First-principles data

Task: estimate the r2SCAN+rVV10 result for Sb2OSeS (space group C2/m).
Answer: highest phonon frequency ω$_{max}$ 649 cm⁻¹ and ω$_{LO}$,max at Γ 621 cm⁻¹

Task: estimate the r²SCAN result for GaAgLa$_{2}$S$_{5}$ (space group Cmc2$_{1}$, #36).
Answer: highest phonon frequency ω$_{max}$ 375 cm⁻¹, first moment of the normalized phonon density of states 174 cm⁻¹, Debye temperature θ$_{D}$ from the average phonon frequency 333 K, widest gap in the phonon density of states 0 cm⁻¹, zero-point vibrational energy 32.3 meV/atom and isochoric specific heat capacity (298 K) 0.339 J/g·K

Q: What does r2SCAN+rVV10 give for Sn$_{3}$SrS$_{4}$ (space group Pm, #6)?
A: The highest phonon frequency ω$_{max}$ is 313 cm⁻¹, the ω$_{LO}$,max at Γ is 313 cm⁻¹, the first moment of the normalized phonon density of states is 150 cm⁻¹, the Debye temperature θ$_{D}$ from the average phonon frequency is 288 K, the widest gap in the phonon density of states is 0 cm⁻¹ and the zero-point vibrational energy is 28.0 meV/atom.

Q: What does r²SCAN give for Tb3CuSnS7 (space group P63)?
A: The highest phonon frequency ω$_{max}$ is 397 cm⁻¹, the ω$_{LO}$,max at Γ is 397 cm⁻¹, the first moment of the normalized phonon density of states is 191 cm⁻¹, the Debye temperature θ$_{D}$ from the average phonon frequency is 367 K, the widest gap in the phonon density of states is 24 cm⁻¹ and the zero-point vibrational energy is 35.6 meV/atom.